Computed values

Task: estimate the PBE0 result for a Ti_Al center in sapphire (aluminium oxide).
Answer: E(+1/0) - E_VBM 4.45 eV and E(0/-1) - E_VBM 6.63 eV

Q: What does HSE06 hybrid DFT give for orthorhombic Ca2BiCrO6 (Cmc21)?
A: The largest unsigned sphere-projected magnetic moment among chromium sites is 0.80 μB.

Q: What does r2SCAN meta-GGA give for half-Heusler FeZrTe (remark: signs depend on the cell's orientation)?
A: The piezoelectric stress constant (e14) is 0.55 C/m2.

Q: What does HLE17 give for orthorhombic TiWPtAl3 (Amm2) (under uniaxial strain of -2% in the [010] direction)?
A: The mean density of states in a window of roughly ±0.2 eV centred on EF is 0.375 states/eV per atom.